monoclinic KGe2SbTe4 (space group C2/m) by derived from perturbation theory for the dielectric response (r2SCAN) => greatest of the three principal refractive indices 5.24, ⟨Z*⟩(Sb) 7.48 e